Simulation summary

Ca<sub>4</sub>O<sub>19</sub>P<sub>6</sub> in P-1, O vacancy, 2i, frac. coords. 0.18 0.97 0.44, growth conditions minimizing the defect's E<sub>form</sub> by r²SCAN with HSE06 band edges (remark: further charges may be stable) → defect formation energy at the valence band maximum (q = +2) -2.93 eV, defect formation energy at the valence band maximum (q = +1) -0.82 eV, defect formation energy at the valence band maximum (q = 0) 1.84 eV
Cs2PtC2 in P-3m1, Al on C's site, in the growth that favours it most by r²SCAN with HSE06 band edges → defect formation energy at the valence band maximum (q = +1) 4.25 eV, defect formation energy at the valence band maximum (q = 0) 4.53 eV, defect formation energy at the valence band maximum (q = -1) 5.86 eV
Co<sub>2</sub>FeMn in P4/mmm by r2SCAN → plasma frequency 4.30 eV, Fermi velocity v<sub>F</sub> (rms) 4.14 ×10⁵ m/s, ρ<sub>0</sub> × λ 14.3 ×10⁻¹⁶ Ω m², smallest principal plasma frequency 4.28 eV, largest principal plasma frequency 4.35 eV, product of resistivity and electron mean free path along the most favourable axis 14.1 ×10⁻¹⁶ Ω m²
Co<sub>3</sub>GeMn<sub>3</sub>PSi in P-6 by r2SCAN → bulk modulus K 178 GPa
Si<sub>6</sub>Ta<sub>2</sub>V in C222 by PET-OMat-S (machine-learned potential) → lowest q = 0 optical phonon frequency ν<sub>opt</sub> (minus sign if imaginary) 119.4 cm-1
AgCa<sub>4</sub>N<sub>2</sub>Sn in Amm2, uniaxial [001] strain of +1.2% by PBEsol → mean atomic volume 20.8 Å³/atom
Bi<sub>2</sub>Al<sub>4</sub>O<sub>9</sub> (010)/SrTiO<sub>3</sub> (110) heterostructure by r²SCAN+rVV10 with HSE06 band edges → hole barrier from the film into the substrate -0.28 eV, electron barrier from the substrate into the film 0.24 eV
CaO<sub>2</sub>Zn in Pnma, 300 K by r2SCAN → cutoff frequency for 50% of the phonon heat transport in 100 nm grains 146 cm-1, cutoff frequency for 90% of the phonon heat transport in 100 nm grains 305 cm-1
Hf<sub>8</sub>NiTe<sub>6</sub> in Pmmn by HSE06 → calculated band gap 0.00 eV
ordered Ge<sub>0.5</sub>Si<sub>2.5</sub>C in P3m1 by LDA → lowest q = 0 optical phonon frequency ν<sub>opt</sub> (minus sign if imaginary) 77.57 cm-1
Ni<sub>7</sub>Pt<sub>3</sub> in C2/m by r2SCAN → total magnetic moment per atom 0.69 Bohr magnetons per atom
phosphorus (P) in P2/m by r²SCAN+rVV10 → C<sub>46</sub> 3.1 GPa
AlF<sub>12</sub>Na<sub>6</sub> in R-3 by r2SCAN → total magnetic moment per atom 0.16 Bohr magnetons per atom
tantalum tetratelluride (TaTe<sub>4</sub>) in P4/mcc, uniaxial [001] strain of -0.8% by optB88-vdW → lowest q = 0 optical phonon frequency ν<sub>opt</sub> (minus sign if imaginary) 54.45 cm-1
CN<sub>2</sub>Sc<sub>6</sub> in P-31m by r2SCAN → largest atomic magnetic moment 0.19 Bohr magnetons, μ_0M_s 0.00 T, spin polarization ratio at the Fermi energy (absolute value) 0.00 %, energy advantage of parallel spin alignment over the best alternative arrangement -33 meV per magnetic atom
CoSi<sub>2</sub>WZr in I-4m2, (110) plane strained biaxially by +3% by r²SCAN+rVV10 → total magnetic moment per atom 0.47 Bohr magnetons per atom